{"compound": "Nb6CoRh", "space_group": "Pm-3", "method": "DFT (LDA)", "conventional cell volume [Å³]": 127.9, "number of formula units Z": 1, "volume per atom [Å³]": 15.99}